We ran r2SCAN meta-GGA on CoSr₂SeO₆ (Fm-3m) and found that its cell volume V is 462.8 Å³ and its number of formula units Z is 4.

When Sc3Pd2Al2Ga2 (Pm) is calculated with r2SCAN meta-GGA, the cell volume V (Z = 1) is 158.3 Å³.

We ran r2SCAN+rVV10 on NbNF (Pmmn) and found that its cell volume V (6 atoms) is 75.60 Å³.

We ran r2SCAN meta-GGA on Co4Al3Ge (Pmmm) and found that its cell volume V (Z = 1) is 92.00 Å³ and its volume per atom is 11.50 Å³.